First-principles data

Compound, Space group, Theory, Result
rhombohedral MgNiTi(PO4)3, R3c, r2SCAN+U, total spin moment 1.00 μB per formula unit
orthorhombic In18WN20, Pmn2_1, DFT-r2SCAN, magnetic moment 0.00 μB per formula unit